Computed values

compound  space group  functional  remark  result
tetragonal chromium disilicide  P4/mmm  WC  not the ground state  unit cell volume 40.35 Å³; number of formula units Z 1
rhombohedral strontium scandium lead oxide SrSc$_2$PbO$_6$  R32  PBE  -  unit cell volume (hexagonal axes, Z = 3) 408.3 Å³
tetragonal yttrium copper germanide YCu$_2$Ge$_2$  I4/mmm  PBEsol  -  unit cell volume 163.4 Å³; number of formula units Z 2
ordered Al<sub>0.25</sub>In<sub>0.25</sub>Ga<sub>0.5</sub>P<sub>0.75</sub>As<sub>0.25</sub>  Ima2, no. 46  PET-OMat-S (machine-learned potential)  -  unit cell volume 731.7 Å³; number of atoms in the cell 32
AgInSeS  I212121  r2SCAN+rVV10  -  unit cell volume 412.5 Å³; number of atoms in the cell 16; volume per atom 25.78 Å³
monoclinic aluminum niobium oxide AlNbO$_3$  Cm  r2SCAN  -  unit cell volume (Z = 6) 315.3 Å³; volume per atom 10.51 Å³
tetragonal Ge$_2$Cu$_3$ZnO$_6$  P4mm  rVV10  -  unit cell volume (Z = 1) 166.2 Å³
cubic cesium cadmium trichloride  -  r2SCAN  -  unit cell volume (Z = 1) 145.9 Å³; volume per atom 29.17 Å³
orthorhombic lithium calcium chloride LiCaCl$_3$  Cmc2$_1$  r2SCAN+D3(BJ)  -  unit cell volume (20 atoms) 438.5 Å³
orthorhombic Re-Fe-Al-Ga compound Re$_3$Fe$_3$AlGa  Fmmm  r2SCAN  -  unit cell volume 863.6 Å³; number of atoms in the cell 64; volume per atom 13.49 Å³
TiV2TaO8  Pm  PBEsol  -  unit cell volume 126.1 Å³; number of atoms in the cell 12
monoclinic zirconium tin platinum selenide ZrSnPt$_2$Se$_8$  C2/m  r2SCAN+rVV10  -  unit cell volume (48 atoms) 1163 Å³
monoclinic scandium aluminum nitride Sc$_3$Al$_2$N$_5$  C2/m  PBEsol  -  unit cell volume (20 atoms) 201.5 Å³
Cs2SnCl5Br  I4mm  PET-MAD-S 1.6 (machine-learned potential)  -  unit cell volume (Z = 2) 589.1 Å³
rhombohedral Cd$_7$S$_4$Te$_3$  R3m  r2SCAN  -  unit cell volume (hexagonal axes) 1232 Å³; number of atoms in the cell 42
Co7ZnO8  Cm  PBE+U  -  unit cell volume 390.1 Å³; number of atoms in the cell 32
CsCuF3  P4/mbm  MACE-MPA-0 (machine-learned potential)  -  unit cell volume 182.0 Å³; number of formula units Z 2
orthorhombic strontium tin oxide  Imma  PET-OMat-S (machine-learned potential)  -  unit cell volume 275.8 Å³; number of atoms in the cell 20
AlTaW4  Cmmm  EAM (force field)  -  unit cell volume (12 atoms) 198.8 Å³
cubic Li-Ni-Al compound LiNiAl$_2$  Fm$\bar{3}$m  r2SCAN+rVV10  -  unit cell volume 197.8 Å³; number of formula units Z 4
orthorhombic Rh-In-Sn compound RhIn$_2$Sn  Cmcm  r2SCAN  -  unit cell volume 336.5 Å³; number of formula units Z 4
rhombohedral KHCl$_2$  R$\bar{3}$m  BEEF-vdW  -  unit cell volume (hexagonal axes) 384.5 Å³; number of atoms in the cell 12; volume per atom 32.04 Å³
monoclinic LiSrBO$_3$  P2$_1$/c  HSE06  -  unit cell volume (24 atoms) 283.9 Å³; volume per atom 11.83 Å³
monoclinic Ta-Nb-Al compound TaNbAl$_6$  C2/m  PET-OMat-S (machine-learned potential)  -  unit cell volume 256.2 Å³; number of formula units Z 2
body-centered tetragonal elemental tin  I4/mmm  AM05  -  unit cell volume 52.30 Å³; number of atoms in the cell 2
rhombohedral barium metatitanate  -  LDA  -  unit cell volume (hexagonal axes, Z = 3) 184.8 Å³
Mn2Hf3Si4  C2/m  PBEsol  -  unit cell volume 268.9 Å³; number of atoms in the cell 18; volume per atom 14.94 Å³
Pd3Ga2Sb2  C2/m  PET-OMat-S (machine-learned potential)  -  unit cell volume (Z = 2) 284.0 Å³
BaPbCd2F8  I-4m2  r2SCAN  -  unit cell volume (24 atoms) 373.7 Å³
Hg2SSe  R3m  PBE  doubtful  unit cell volume (hexagonal axes) 346.7 Å³; number of formula units Z 3; volume per atom 28.89 Å³
trigonal gallium aluminum phosphide GaAl$_2$P$_3$  P3m1  PET-OMAD-S+D3(BJ) (machine-learned potential)  -  unit cell volume 119.0 Å³; number of formula units Z 1
tetragonal zinc aluminum tin arsenide ZnAl$_2$SnAs$_4$  I$\bar{4}$2m  PET-OMat-S (machine-learned potential)  -  unit cell volume 397.6 Å³; number of formula units Z 2